Computed values

Ga$_{6}$MgRu$_{5}$ [Immm]
functional: DFT-r2SCAN
R at λ = 450 nm: 44 %
R at λ = 550 nm: 49 %
R at λ = 633 nm: 53 %
R at λ = 650 nm: 54 %

O$_{9}$Pb$_{3}$Ti$_{2}$Zr [Pmm2], Al replacing Zr
functional: r2SCAN with HSE06 band edges
remark: further charges may be stable
E$_{ZPL}$ (electron capture, initial charge 0): 2.93 eV
lattice reorganization energy λ (e⁻ capture, initial q = 0): 1.10 eV
mean energy of the phonons coupled to electron capture by a center of charge 0: 38 meV
lower bound on the electron–phonon coupling strength (Huang–Rhys S) for electron capture at defect charge 0: 29.0
classical barrier for nonradiative electron capture in the 0 charge state: 0.76 eV
photoluminescence peak energy for radiative recombination of a conduction-band electron with the defect in charge state 0: 1.83 eV

Bi$_{4}$P$_{2}$S$_{3}$ [P-3m1], keeping the Bi$_{4}$As$_{2}$S$_{3}$ lattice
functional: HSE06+D3
minimum optical phonon frequency ω$_{min}$ at the Γ point (imaginary modes negative): -44.30 1/cm

CSi [P3m1], C interstitial
functional: r2SCAN with HSE06 band edges
Franck-Condon shift d$_{FC}$ for capture of a hole by a center of charge 0: 0.41 eV
peak emission energy E$_{em}$ for hole capture at charge 0 (if radiative): 1.16 eV
free-to-bound emission linewidth at 300 K (hole capture in charge state 0): 0.51 eV

AlCu$_{6}$Si [P4/mmm]
functional: DFT-r2SCAN
V/N: 11.8 A^3/atom

AgSi$_{4}$Sr$_{2}$Zn$_{3}$ [P-4m2]
functional: DFT-r2SCAN
⟨V$_{Bader}$⟩(Sr): 18.1 Å^3
⟨V$_{Bader}$⟩(Ag): 20.7 Å^3
⟨V$_{Bader}$⟩(Zn): 16.3 Å^3
⟨V$_{Bader}$⟩(Si): 21.9 Å^3

Mo$_{3}$TaW$_{2}$ [P4/mmm]
functional: DFT-r2SCAN
elastic stiffness constant C$_{11}$: 495 GPa
elastic stiffness constant C$_{12}$: 170 GPa
elastic stiffness constant C$_{13}$: 170 GPa
elastic stiffness constant C$_{33}$: 487 GPa
elastic stiffness constant C$_{44}$: 110 GPa
elastic stiffness constant C$_{66}$: 110 GPa

FrO$_{8}$ [Immm]
functional: DFT-HSE06
largest unsigned sphere-projected magnetic moment among oxygen sites: 0.55 μB

IrRh4 [R-3m], Ag substituting for Rh (next to 3 Ir and 9 Rh), 1 in 28
functional: DFT-PBEsol
mean density of states in a window of roughly ±0.4 eV centred on E$_{F}$: 1.270 states/eV per atom

CoCrSi [Pnma]
functional: DFT-r2SCAN
V$_{zz}$(Cr): -0.44 ×10²¹ V/m²
Cr quadrupolar asymmetry parameter η$_{Q}$: 0.28
magnitude of the Cr quadrupole coupling constant: 1.59 MHz
max. NQR freq. (Cr): 0.805 MHz
V$_{zz}$(Co): -1.75 ×10²¹ V/m²
Co quadrupolar asymmetry parameter η$_{Q}$: 0.31

C$_{10}$H$_{24}$BrN$_{2}$NaO$_{5}$ [C2]
functional: r2SCAN+rVV10
remark: without LO-TO splitting
top zone-centre optical mode: 3459 1/cm

S$_{2}$Sc$_{2}$Se [Immm], N replacing S
functional: r2SCAN with HSE06 band edges
no. of unpaired e⁻ (charge +2): 1
no. of unpaired e⁻ (charge +1): 0.00
no. of unpaired e⁻ (charge 0): 1
no. of unpaired e⁻ (charge -1): 0.00

PrB3O6 [C2/c], at 300 K
functional: DFT-r2SCAN
frequency ω at which the normalized cumulative κ$_{L}$ reaches 50%: 85 1/cm
frequency ω at which the normalized cumulative κ$_{L}$ reaches 90%: 600 1/cm

WSeS [P-6m2], at 300 K
functional: r2SCAN+rVV10
phonon thermal conductivity (κ$_{ph}$): 72 W/(m·K)
isotopically pure lattice thermal conductivity: 89 W/(m·K)
lattice thermal conductivity at a grain size of 100 nm: 22 W/(m·K)
phonon thermal diffusivity: 38 mm²/s
C$_{V}$: 1.90 MJ/(m³ K)
heat-capacity-weighted relative anharmonic linewidth (% of phonon frequency): 0.18

AuIn$_{2}$Pd$_{5}$ [I4/mmm]
functional: DFT-r2SCAN
Fermi-level DOS including spin-orbit effects: 0.35 per eV per atom

CdMgTe$_{2}$ [Pmc2$_{1}$], (010) surface plane, top layer CdTe, then MgTe, from the bulk band edges
functional: DFT-HSE06
surface electron affinity: 3.76 eV